First-principles data

- HfMnIr$_2$ [Fm-3m]: HSE03 volume of the conventional unit cell 255.1 Å³, number of formula units Z 4, volume per atom 15.94 Å³
- Nb$_3$Ru$_3$Ge$_2$Si [P31m]: PBEsol conventional cell volume 134.1 Å³, number of formula units Z 1
- zinc-blende magnesium sulfide: WC unit cell volume 180.4 Å³, number of atoms in the cell 8
- Sr2RuH6 [Fm-3m]: LDA volume of the conventional unit cell 411.8 Å³, number of atoms in the cell 36, volume per atom 11.44 Å³
- TaBO$_4$ (tantalum borate) [I4$_1$/amd]: HSE06 unit cell volume (24 atoms) 211.2 Å³
- rock-salt NbC [Fm-3m]: r2SCAN volume of the conventional unit cell (8 atoms) 89.97 Å³, volume per atom 11.25 Å³
- V$_5$Si [Cmmm]: PET-OMat-S (machine-learned potential) unit-cell volume 158.2 Å³, number of atoms in the cell 12
- Bi$_4$SnTe$_7$ [P-3m1]: r2SCAN+rVV10 volume of the unit cell (12 atoms) 413.4 Å³
- Ti$_2$OSe$_2$ [I4/mmm]: HSE06+D3 cell volume (Z = 2) 177.4 Å³, volume per atom 17.74 Å³
- BaZnCu2P2 [P-3m1]: PET-OMat-S (machine-learned potential) cell volume V 109.9 Å³, number of formula units Z 1
- Pt3Cu6Zn9P2 [Amm2]: r2SCAN unit cell volume 558.4 Å³, number of formula units Z 2, volume per atom 13.96 Å³
- Cu$_2$GeS$_2$Te [Imm2]: WC cell volume V 250.6 Å³, number of atoms in the cell 12
- ZrCoSn [P-62m]: PBE cell volume V (9 atoms) 159.4 Å³
- gamma''-NbNi$_3$: HSE06 unit-cell volume (8 atoms) 95.48 Å³
- Sr2ScWO6 [P21/c]: r2SCAN+U conventional cell volume (20 atoms) 259.4 Å³
- B2 RuTi [Pm-3m]: r2SCAN conventional cell volume 28.93 Å³, number of formula units Z 1